DFT results

Crystal & Symmetry & System & Method & Calculated widest gap near the Fermi level [eV] & Calculated gap between filled and empty levels [eV] \\
\hline
B1 Ga3 P4 & Amm2 & neutral Bᵢ, 32-site supercell & HSE06 & 1.026 & 0.000 \\